DFT (r2SCAN) predicts that Pd3Hg2Se (palladium mercury selenide) (Cmcm, no. 63) has a mass density of 11.80 g cm⁻³, an E_hull (compound itself excluded from the hull) of 195 meV/atom, an atomisation energy per atom of 2.71 eV per atom and a DOS at the Fermi level of 0.54 per eV per atom.
r²SCAN+rVV10 gives As–S glass (29 at.% As and 71 at.% S) (remark: a learned potential made the glass) a ρ of 2.78 g cm⁻³.
r²SCAN+rVV10 predicts that Ge–Si–Te glass (18 at.% Ge, 12 at.% Si and 70 at.% Te) (remark: a learned potential made the glass) has a ρ of 5.02 g cm⁻³.
In experiments on PbZrO3 (Pbam), the density is 8.3 g/cm³. DFT (r2SCAN) gives PbZrO3 (P4mm) a mass density of 7.86 g cm⁻³.
DFT (r2SCAN) gives Ba2SiSb4 (Cm) a mass density of 5.55 g cm⁻³, an E_hull (compound itself excluded from the hull) of 151 meV/atom, an atomisation energy per atom of 3.32 eV per atom and a DOS at the Fermi level of 0.28 per eV per atom.
hybrid DFT (HSE06) predicts that Li2TlAsBr6 (R-3, no. 148) has a mass density of 4.063 g cm⁻³, a mean distance to the closest neighbouring atom of 2.734 Å, an a-axis lattice constant of 6.778 Å, a unit-cell edge length c of 23.81 Å and an average As-site bond length (6 nearest neighbors) of 2.651 Å.
r²SCAN+rVV10 gives TlAs (F-43m) a mass density of 7.68 g cm⁻³, an atomisation energy per atom of 2.62 eV per atom and a DOS at the Fermi level of 0.016 per eV per atom.
r²SCAN+rVV10 gives GeBiAlOx glass (Ge:Bi:Al = 69:24:7) (remark: a learned potential made the glass) a ρ of 5.221 g cm⁻³, a Young modulus of 54.744 GPa, an average cation CN of 4.469, an average bond length of 1.925 Å and an energy of formation from the elements of -1.749 eV per atom.